Calculated properties

magnesium tantalate (MgTa2O6) (P4₂/mnm) / r²SCAN / CV at 50 K 23.4 J/(mol K) / CV at 100 K 62.1 J/(mol K) / CV at 200 K 129.6 J/(mol K) / CV at 298 K 166.5 J/(mol K) / CV at 600 K 206.1 J/(mol K) / CV at 1000 K 217.8 J/(mol K)
Ba₃Si₄P₆ (P2₁/m) / r²SCAN / CV at 50 K 82 J/(mol K) / CV at 100 K 159 J/(mol K) / CV at 200 K 246 J/(mol K) / CV at 298 K 282 J/(mol K) / CV at 600 K 312 J/(mol K) / CV at 1000 K 320 J/(mol K)